1. CaO₈P₂Sn (No. 147): DFT (r2SCAN) P–O nearest-neighbor distance 1.50 Å, Sn–O nearest-neighbor distance 2.03 Å, Ca–O nearest-neighbor distance 2.74 Å
2. β-As₂O₆Zn₃: DFT (r2SCAN) As–O nearest-neighbor distance 1.77 Å, Zn–O nearest-neighbor distance 1.94 Å